Computed values

Sc₂Sr₂BaO₆(101) surface in #139, 8.0 Å film by r²SCAN => surface electron affinity 1.32 eV
CdZn7Se8 in F-43m, (110) surface, ending in CdZn3Se4 over Se, from the bulk band edges by r²SCAN => surface electron affinity 4.22 eV
Mn₂Ca₃O₆(001) surface in #139, O-terminated, with Ca beneath, from the bulk band edges by HSE06 => surface electron affinity 2.57 eV
CoSr₂F₆(102̄) surface in #14, F-terminated, with F and Sr beneath, from the bulk band edges by HSE06 => surface electron affinity 1.98 eV